Calculations on a Hf atom occupying an In lattice site next to an interstitial F atom in c-In$_{2}$O$_{3}$ with r²SCAN (remark: Hf_In–F_i can rearrange into a lower defect; F_i can rearrange into a lower defect) yield a binding energy (positive if they attract) (Hf_In(+1) + F_i(0) → Hf_In–F_i(+1)) of 0.49 eV and a binding energy (positive if they attract) (Hf_In(+1) + F_i(-1) → Hf_In–F_i(0)) of 0.73 eV. Calculations on a B atom occupying a Si lattice site next to an interstitial F atom in 4H-SiC (space group P6$_{3}$mc) with HSE06 (remark: B_Si–F_i can rearrange into a lower defect) yield a binding energy (positive if they attract) (Fermi level at the valence band's top) of 1.65 eV, a binding energy (positive if they attract) (Fermi level at mid-gap) of 0.69 eV, a binding energy (positive if they attract) (Fermi level at the conduction band's bottom) of -0.59 eV and a binding energy (positive if they attract) (between neutral defects) of 3.53 eV. Calculations on an Al atom occupying a Hf lattice site next to a F atom occupying an O lattice site in ferroelectric orthorhombic HfO$_{2}$ with HSE06 yield a binding energy (positive if they attract) (Al_Hf(0) + F_O(+1) → Al_Hf–F_O(+1)) of 0.23 eV, a binding energy (positive if they attract) (Al_Hf(-1) + F_O(+1) → Al_Hf–F_O(0)) of 0.59 eV and a binding energy (positive if they attract) (Al_Hf(-1) + F_O(-1) → Al_Hf–F_O(-2)) of 0.47 eV. Calculations on a Ca atom occupying an Al lattice site next to a Ca atom occupying an Al lattice site in wurtzite AlN (space group P6$_{3}$mc) with r²SCAN yield a binding energy (positive if they attract) (Ca_Al(+1) + Ca_Al(+1) → Ca_Al–Ca_Al(+2)) of -0.19 eV, a binding energy (positive if they attract) (Ca_Al(0) + Ca_Al(+1) → Ca_Al–Ca_Al(+1)) of 0.20 eV, a binding energy (positive if they attract) (Ca_Al(0) + Ca_Al(0) → Ca_Al–Ca_Al(0)) of 0.14 eV, a binding energy (positive if they attract) (Ca_Al(-1) + Ca_Al(0) → Ca_Al–Ca_Al(-1)) of 0.14 eV and a binding energy (positive if they attract) (Ca_Al(-1) + Ca_Al(-1) → Ca_Al–Ca_Al(-2)) of -0.64 eV. Calculations on a C atom occupying an O lattice site next to a Ge atom occupying a Zr lattice site in monoclinic ZrO$_{2}$ with HSE06 (remark: some electrons of C_O–Ge_Zr(-4) may be the host's own) yield a binding energy (positive if they attract) (Fermi level at the conduction band's bottom) of -0.82 eV. Calculations on a C atom occupying an Al lattice site next to a Ge atom occupying an Al lattice site in sapphire (Al$_{2}$O$_{3}$) with HSE06 (remark: C_Al–Ge_Al(-3) has rearranged away from the named sites; the host may rearrange around C_Al–Ge_Al(-3); the host may rearrange around C_Al(-2)) yield a binding energy (positive if they attract) (C_Al(-2) + Ge_Al(-1) → C_Al–Ge_Al(-3)) of 1.86 eV. With HSE06, we obtain for Al on Si's site next to B on Si's site in HfSiO4 (space group I41/amd) (remark: Al_Si–B_Si can rearrange into a lower defect) a binding energy (positive if they attract) (Al_Si(-1) + B_Si(+1) → Al_Si–B_Si(0)) of 0.72 eV, a binding energy (positive if they attract) (Al_Si(-1) + B_Si(0) → Al_Si–B_Si(-1)) of 0.03 eV and a binding energy (positive if they attract) (Al_Si(-1) + B_Si(-1) → Al_Si–B_Si(-2)) of -0.26 eV. Calculations on Se on As's site next to Si on Ga's site in zinc-blende GaAs (space group F-43m) with HSE06 yield a binding energy (positive if they attract) (Se_As(+1) + Si_Ga(+1) → Se_As–Si_Ga(+2)) of -0.58 eV and a binding energy (positive if they attract) (Se_As(+1) + Si_Ga(+1) + 2 e⁻ → Se_As–Si_Ga(0)) of -0.05 eV.